zinc blende gallium(III) arsenide, diffusion of interstitial Na, 1+ charge state
functional: HSE06
migration barrier (in all three dimensions): 1.01 eV